Computed values

* Nb₆VPt (No. 200): r2SCAN+SOC local orbital moment on V for spin quantisation along the a axis -0.048 μB